Simulation summary

When Cmmm Ta5B6(010) on R-3m KPrTe2(10-14) is calculated with r²SCAN+rVV10, the shortest interatomic distance across the interface is 2.43 angstrom.